Simulation summary

* Co6Ni3Cu (Amm2), neutral vacancy on the Ni sublattice (next to 8 Co, 2 Cu and 2 Ni), 30-atom simulation cell: HISS (remark: doubtful: the cells may be in different spin or electronic states, so their differences needn't come from the stated change) N(E) within ~0.4 eV of E_F 0.225 states/eV per atom, spin polarization near the Fermi level -11.06 %, cell spin magnetic moment 42.55 μ_B, highest spin moment of any atom 2.231 μ_B